Calculated properties

r2SCAN+rVV10 predicts that an AgMg (110) coating on NbC (001) has a W$_{sep}$ of 1.59 J/m2, a W$_{adh}$ (upper limit 2 × metal surface energy) of 1.59 J/m2, a contact angle θ of 63 degrees and an interface spacing of 2.48 angstrom.
r2SCAN+U predicts that Cu$_{5}$Cr$_{2}$O$_{2}$(PO$_{4}$)$_{4}$ (C2, monoclinic) has a ρ of 4.35 g/cm3.
rigid-ion Morse (force field) predicts that CaZn$_{4}$O$_{5}$ (I4/mmm, tetragonal) has a softest optical mode frequency at q = 0 (negative if unstable) of 76.41 cm^-1.
r2SCAN meta-GGA gives Sr$_{3}$ZnSi$_{2}$ (P2$_{1}$/c, monoclinic) an enthalpy of formation of -0.41 eV per atom.
r2SCAN meta-GGA gives ErNi₅Si₃ (Pnma, #62) (remark: 4f levels left out) a calculated energy band gap of 0.00 eV.
r2SCAN+rVV10 predicts that GeOSe (C2, monoclinic) has an electron occupation of the 4p subshell per selenium atom of 4.3 and a DOS-weighted average of E − E$_{VBM}$ over occupied Se 4p states of -2.21 eV.
r2SCAN+U+rVV10 shifted to the HSE06 gap predicts that Cs4FeO3 (P-1) has a 589 nm refractive index along an indicatrix axis inclined at 56° to a of 1.98, a principal index of refraction at λ = 589 nm with vibration direction 35° from c of 2.03 and a 589 nm refractive index along an indicatrix axis inclined at 40° to a of 2.04.
r2SCAN meta-GGA predicts that MgSiF$_{6}$ (magnesium hexafluorosilicate) (Fm-3m, cubic) has a closest Si–F contact distance of 1.69 angstrom and a closest Mg–F contact distance of 1.97 angstrom.
r2SCAN shifted to the HSE06 gap with spin–orbit coupling gives PbAl$_{2}$S$_{4}$ (Cccm, orthorhombic) a refractive index along the a axis at 589 nm of 2.54, a b-axis refractive index at 589 nm of 2.72 and a refractive index for 589 nm light polarised parallel to the c-axis of 2.68.
r2SCAN meta-GGA gives ScZrCo$_{2}$ (P4/mmm, tetragonal) a closest Zr–Co contact distance of 2.73 angstrom and a closest Sc–Co contact distance of 2.78 angstrom.
r2SCAN meta-GGA predicts that Sm$_{4}$Pd$_{4}$Si$_{3}$ (C2/c, monoclinic) has a ρλ along the worst axis of 42.6 ×10⁻¹⁶ Ω m².
r2SCAN meta-GGA predicts that ScMg$_{2}$Ag$_{3}$ (P4/mmm, tetragonal) has a C$_{11}$ of 88.2 GPa, a C$_{12}$ of 56.5 GPa, a C$_{13}$ of 73.4 GPa, a C$_{33}$ of 86.1 GPa, a C$_{44}$ of 49.7 GPa and a C$_{66}$ of 52.4 GPa.
r2SCAN with spin–orbit coupling predicts that C$_{26}$H$_{29}$NO$_{6}$ (P1, triclinic) has a SOC-induced valence-band spin splitting of 0.00 meV and a conduction-band spin splitting Δ$_{c}$ of 0.00 meV.
HSE03+SOC predicts that BaScO$_{3}$ (Pm-3m, cubic) has a volume of 14.5 Å³/atom.
r2SCAN meta-GGA gives interstitial O in ZnMoN2 (P63mc) a binding energy of a single interstitial O atom of -0.13 eV, a partial atomic volume of a single added O atom of 8.3 Å3 and a change in total magnetic moment of the cell on adding one O atom of 0.00 μB.
r2SCAN+rVV10 gives RbSn$_{2}$Br$_{5}$ (I4/mcm, tetragonal) an average Bader charge of Rb of 0.85 e, an average Bader charge of Sn of 1.19 e and an average Bader charge of Br of -0.64 e.
r2SCAN+rVV10 predicts that a Xe (111)/RbLaSe$_{2}$ (0001) stack has a W$_{sep}$ of 0.118 J/m2, a shortest distance across the interface of 3.94 angstrom and an interfacial dipole shift of 0.283 eV.
r2SCAN+rVV10 shifted to the HSE06 gap gives Ca3BiP (R-3c) a calculated E$_{onset}$ − E$_{g}$ of 0.17 eV, a direct optical absorption onset E$_{onset}$ at 10 μm⁻¹ of 1.94 eV, an α at 589 nm (direct transitions only) of 13 per μm and an ideal solar cell efficiency for a 0.5 μm thick absorber with direct absorption only of 27.9 %.
r2SCAN+rVV10 predicts that amorphous Ge49Sb12Se39 (remark: a learned potential made the glass; its conductivities tend to be high) has a minimum thermal conductivity at 300 K (Cahill-Pohl model) of 0.39 W m⁻¹ K⁻¹, a Cahill–Pohl κ$_{min}$ in the high-temperature limit of 0.40 W m⁻¹ K⁻¹, a longitudinal speed of sound of 3.04 km/s and a transverse elastic wave velocity of 1.68 km/s.
r2SCAN meta-GGA gives ZrCo$_{4}$Pd (F-43m, cubic) an interband part of Im ε(ω) at a photon energy of 0.5 eV of 78, an interband part of Im ε(ω) at a photon energy of 0.75 eV of 56, an interband part of Im ε(ω) at a photon energy of 1 eV of 57, an interband part of Im ε(ω) at a photon energy of 1.25 eV of 50, an interband part of Im ε(ω) at a photon energy of 1.5 eV of 41 and an interband part of Im ε(ω) at a photon energy of 2 eV of 22.
r2SCAN meta-GGA predicts that LaPtGeSi$_{2}$ (I4mm, tetragonal) (remark: metallic, and in good metals electrons carry most of the heat) has a ratio of bulk to shear moduli (K/G) of 2.03, a v$_{l}$ of 4.87 km/s, a speed of sound (transverse waves) of 2.66 km/s, a mean sound velocity v$_{m}$ of 2.96 km/s, a Debye temperature θ$_{D}$ of 330 K and a κ$_{L}$,min of 0.79 W m⁻¹ K⁻¹.
r2SCAN meta-GGA gives Sc$_{3}$PdCu$_{2}$In$_{3}$ (P-62m, hexagonal) an interband part of Im ε(ω) at a photon energy of 3 eV of 11 and an interband part of Im ε(ω) at a photon energy of 5 eV of 7.9.
r2SCAN meta-GGA gives La2PdZn4Ga3 (P-4m2) an average Bader charge of La of 1.51 e, an average Bader charge of Pd of -0.80 e, an average Bader charge of Zn of -0.19 e and an average Bader charge of Ga of -0.48 e.
r2SCAN meta-GGA gives Rh(SO$_{4}$)F (P-1, triclinic) (at 300 K) a frequency at 50% cumulative lattice thermal conductivity of 60 cm^-1 and a frequency at 90% cumulative lattice thermal conductivity of 186 cm^-1.
r2SCAN meta-GGA predicts that ZrAlGe (Cmcm, orthorhombic) has an Al quadrupolar coupling constant C$_{Q}$ (absolute value) of 0.599 MHz, a maximum aluminum nuclear quadrupole resonance (NQR) frequency of 0.179 MHz, a main component V$_{zz}$ of the EFG tensor at Ge of 16.0 ×10²¹ V/m², a Ge-site field-gradient asymmetry parameter of 0.37, a Ge quadrupolar coupling constant C$_{Q}$ (absolute value) of 76.0 MHz and a maximum germanium nuclear quadrupole resonance (NQR) frequency of 12.5 MHz.
SevenNet-l3i5 (machine-learned potential) gives Au2In2BiSb (R3m) a G$_{VRH}$ of 5.03 GPa, an E$_{VRH}$ of 14.72 GPa, an elastic stiffness coefficient c$_{11}$ of 76.94 GPa, an elastic stiffness coefficient c$_{12}$ of 63.87 GPa, an elastic stiffness coefficient c$_{13}$ of 62.31 GPa and an elastic stiffness coefficient c$_{33}$ of 79.11 GPa.
r2SCAN+rVV10 gives the (010) surface of Fr3KPt2BiSb3 (Pmn21) a surface formation energy of 0.23 J/m2.
GGA-PBEsol predicts that CdZn$_{2}$S$_{3}$ (P3m1, trigonal) (+0.8% biaxial strain in the (11-20) plane) has a relative change in the (11-20) interplanar spacing of -0.688 %.
optPBE-vdW gives HfSn2 (Cmcm) (-1.5% biaxial strain in the (001) plane) a volume of 23.1 Å³/atom.
r2SCAN meta-GGA gives NiPtCuSn (F-43m, cubic) a free-carrier plasma frequency of 6.98 eV, an RMS Fermi velocity of 7.64 ×10⁵ m/s and a ρλ of 7.77 ×10⁻¹⁶ Ω m².
r2SCAN meta-GGA gives La$_{8}$RuAu$_{2}$C (P-1, triclinic) a main component V$_{zz}$ of the EFG tensor at Ru of -5.50 ×10²¹ V/m², a Ru-site field-gradient asymmetry parameter of 0.25, a Ru quadrupolar coupling constant C$_{Q}$ (absolute value) of 61.2 MHz, a maximum ruthenium nuclear quadrupole resonance (NQR) frequency of 18.1 MHz, a main component V$_{zz}$ of the EFG tensor at C of 0.28 ×10²¹ V/m² and a C-site field-gradient asymmetry parameter of 0.71.
r2SCAN meta-GGA gives ZrNi$_{2}$P$_{2}$ (I4/mmm, tetragonal) a F$_{vib}$ including zero-point energy at 50 K of 42 meV atom⁻¹, a F$_{vib}$ including zero-point energy at 100 K of 40 meV atom⁻¹, a F$_{vib}$ including zero-point energy at 200 K of 26 meV atom⁻¹, a F$_{vib}$ including zero-point energy at 298 K of 2 meV atom⁻¹, a F$_{vib}$ including zero-point energy at 600 K of -112 meV atom⁻¹ and a F$_{vib}$ including zero-point energy at 1000 K of -321 meV atom⁻¹.